DFT results

With vdW-DF3-opt2, we obtain for Pb₂TeBr₂ [R3̄m, No. 166] a formation energy per atom of -0.8 eV atom⁻¹.